| compound | space group | system | functional | remark | result |
|---|---|---|---|---|---|
| ErCoZn | Imma | - | PBEsol+DMFT | - | linear specific heat coefficient γ 6.126 mJ/(mol K²) |
| orthorhombic Li$_{2}$CdSiO$_{4}$ | Pnma | - | r²SCAN | - | heat capacity at constant volume (50 K) 19.2 J/(mol K); heat capacity at constant volume (100 K) 48.0 J/(mol K); heat capacity at constant volume (200 K) 104.0 J/(mol K); heat capacity at constant volume (298 K) 137.6 J/(mol K); heat capacity at constant volume (600 K) 178.4 J/(mol K); heat capacity at constant volume (1000 K) 191.2 J/(mol K) |
| amorphous 60SiO$_{2}$-40CaO (mol%) | - | - | r²SCAN+rVV10 | a learned potential made the glass | phonon entropy at 300 K 2.00 k_B per atom; zero-point energy 89.1 meV atom⁻¹ |
| TiPt7Si2 | I4/mmm | - | r²SCAN | - | ΔE$_{hull}$ 9 meV atom⁻¹; cohesive energy of the solid 6.23 eV per atom; N(E$_{F}$) 0.25 per eV per atom; γ$_{band}$ 5.9 mJ/(mol K²); D$_{calc}$ 15.97 g/cm³; ΔH$_{f}$ (incl. SOC) -0.817 eV per atom |
| monoclinic AgAlP$_{2}$S$_{6}$ | C2 | - | r²SCAN+rVV10 | - | heat capacity at constant volume (50 K) 50 J/(mol K); heat capacity at constant volume (100 K) 112 J/(mol K); heat capacity at constant volume (200 K) 182 J/(mol K); heat capacity at constant volume (298 K) 212 J/(mol K); heat capacity at constant volume (600 K) 238 J/(mol K); heat capacity at constant volume (1000 K) 245 J/(mol K) |
| Cs4IrO6 | R-3c | - | r²SCAN | - | ΔE$_{hull}$ 32 meV atom⁻¹; cohesive energy of the solid 3.70 eV per atom; N(E$_{F}$) 0.38 per eV per atom; γ$_{band}$ 9.9 mJ/(mol K²); D$_{calc}$ 5.57 g/cm³; ΔH$_{f}$ (incl. SOC) -1.267 eV per atom |
| cubic Cd$_{3}$ZnSe$_{4}$ | P$\bar{4}$3m | - | r²SCAN+rVV10 | - | average atomic volume at 300 K 26.92 A^3/atom; ρ(300 K) 5.54 g/cm³; static-lattice bulk modulus 57 GPa; 0 K bulk modulus 56 GPa; 300 K bulk modulus 56 GPa; constant-pressure heat capacity at 300 K 192.0 J/(mol K) |
| a-As$_{14}$Te$_{74}$Se$_{12}$ | - | - | r²SCAN+rVV10 | a learned potential made the glass | phonon entropy at 300 K 5.99 k_B per atom; zero-point energy 18.3 meV atom⁻¹ |
| orthorhombic MnNbTe$_{2}$ | Cmce | - | r²SCAN+rVV10 | - | ΔE$_{hull}$ 90 meV atom⁻¹; cohesive energy of the solid 4.26 eV per atom; N(E$_{F}$) 0.25 per eV per atom; γ$_{band}$ 2.36 mJ/(mol K²); D$_{calc}$ 6.77 g/cm³; ΔH$_{f}$ (incl. SOC) -0.443 eV per atom |
| triclinic ZnNi$_{9}$O$_{10}$ | P$\bar{1}$ | - | harmonic phonons (r²SCAN+U, with PBEsol+U's Born charges) | - | r2SCAN+U vibrational entropy S$_{vib}$ at 298 K 380 J/(mol K); phonon heat capacity at 298 K in the harmonic approximation (r2SCAN+U) 404 J/(mol K); minimum phonon frequency over cell-doubling q-points calculated with r2SCAN+U (negative values indicate imaginary modes) 95 cm⁻¹; r2SCAN+U top-to-bottom frequency ratio of the first phonon gap (1 if gapless) 1; ω$_{max}$(Γ) (r2SCAN+U, no LO-TO splitting) 547 cm⁻¹; r2SCAN+U most negative phonon frequency (0 if no imaginary modes) 0 cm⁻¹ |
| BaPtBi | C2/m | - | r²SCAN+rVV10 | - | ΔE$_{hull}$ 15 meV atom⁻¹; cohesive energy of the solid 4.49 eV per atom; N(E$_{F}$) 0.48 per eV per atom; γ$_{band}$ 3.39 mJ/(mol K²); D$_{calc}$ 9.74 g/cm³; ΔH$_{f}$ (incl. SOC) -0.808 eV per atom |
| tetragonal PdAg$_{4}$Au$_{4}$ | I4/mmm | - | r²SCAN | - | ΔE$_{hull}$ 11 meV atom⁻¹; cohesive energy of the solid 3.34 eV per atom; N(E$_{F}$) 0.27 per eV per atom; γ$_{band}$ 5.67 mJ/(mol K²); D$_{calc}$ 14.31 g/cm³; ΔH$_{f}$ (incl. SOC) -0.085 eV per atom |
| V3Ru4Cu | R-3m | - | r²SCAN | - | ΔE$_{hull}$ 0.0 meV atom⁻¹; cohesive energy of the solid 5.68 eV per atom; N(E$_{F}$) 0.29 per eV per atom; γ$_{band}$ 5.36 mJ/(mol K²); D$_{calc}$ 9.81 g/cm³ |
| Ti4Sb | Imma | - | r²SCAN | - | ΔE$_{hull}$ 68 meV atom⁻¹; cohesive energy of the solid 4.54 eV per atom; N(E$_{F}$) 0.75 per eV per atom; γ$_{band}$ 8.85 mJ/(mol K²); D$_{calc}$ 5.95 g/cm³; ΔH$_{f}$ (incl. SOC) -0.285 eV per atom |
| TaRh | P21/m | - | PBEsol+DMFT | - | linear specific heat coefficient γ 3.044 mJ/(mol K²) |
| tetragonal Mg$_{5}$NiIn | P4/mmm | -1.5% biaxial strain in the (001) plane | PBEsol+DMFT | - | linear specific heat coefficient γ 6.398 mJ/(mol K²) |
| a-As$_{7}$Ge$_{7}$Te$_{63}$S$_{23}$ | - | - | r²SCAN+rVV10 | a learned potential made the glass; the alloy has partly unmixed | phonon entropy at 300 K 5.42 k_B per atom; zero-point energy 24.3 meV atom⁻¹ |
| hexagonal WRh$_{3}$ | P6$_{3}$/mmc | - | PBEsol+DMFT | - | linear specific heat coefficient γ 7.688 mJ/(mol K²) |
| hexagonal V$_{4}$ZnAlN$_{2}$ | P$\bar{6}$m2 | - | r²SCAN | - | ΔE$_{hull}$ 71 meV atom⁻¹; cohesive energy of the solid 4.99 eV per atom; N(E$_{F}$) 0.40 per eV per atom; γ$_{band}$ 7.52 mJ/(mol K²); D$_{calc}$ 5.78 g/cm³ |
| rhombohedral YMg$_{2}$Au$_{4}$Ga | R$\bar{3}$m | - | r²SCAN | - | ΔE$_{hull}$ 99 meV atom⁻¹; cohesive energy of the solid 3.60 eV per atom; N(E$_{F}$) 0.34 per eV per atom; γ$_{band}$ 6.32 mJ/(mol K²); D$_{calc}$ 10.81 g/cm³; ΔH$_{f}$ (incl. SOC) -0.597 eV per atom |
| MgTe2 | Pnnm | element: Te | r²SCAN+rVV10, harmonic, at constant volume | - | molar heat capacity at constant volume at 298 K (harmonic, r²SCAN) 71.7 J/(mol K) |
| Ta2Mn3Al | Cmmm | - | PBEsol+DMFT | - | linear specific heat coefficient γ 34.350 mJ/(mol K²) |
| V12MnAl3 | Pmmm | - | r²SCAN | - | ΔE$_{hull}$ 77 meV atom⁻¹; cohesive energy of the solid 4.54 eV per atom; N(E$_{F}$) 0.82 per eV per atom; γ$_{band}$ 30.9 mJ/(mol K²); D$_{calc}$ 5.75 g/cm³ |
| orthorhombic Ba$_{4}$RhSbO$_{8}$ | Cmmm | - | r²SCAN | - | phonon entropy at 50 K 31 J/(mol K); phonon entropy at 100 K 108 J/(mol K); phonon entropy at 200 K 251 J/(mol K); phonon entropy at 298 K 361 J/(mol K); phonon entropy at 600 K 582 J/(mol K); phonon entropy at 1000 K 756 J/(mol K) |